Calculated properties

r2SCAN meta-GGA run on Sr₂LaV₂O₇ (Cmcm) finished: cell volume (Z = 4) = 605.8 Å³
r²SCAN+U+rVV10 run on CoSb₂O₃Br₂ (P1̄) finished: cell volume (Z = 2) = 324.3 Å³